| compound | functional | remark | calculated band gap (tail states included) [eV] |
|---|---|---|---|
| Al18Si12.5Sr8.6O60.8 glass | HSE06 | a learned potential made the glass | 5.387 |
| Si–Al–O–N glass (23.6 at.% Si, 13.3 at.% Al, 54.9 at.% O and 8.2 at.% N) | HSE06 | a learned potential made the glass | 4.911 |
| Si–Al–Y–O–N glass (23.6 at.% Si, 13.4 at.% Al, 2.4 at.% Y, 40.7 at.% O and 20 at.% N) | HSE06 | a learned potential made the glass | 4.661 |
| La22.4Si13.1Y1.9O62.6 glass | HSE06 | a learned potential made the glass | 5.436 |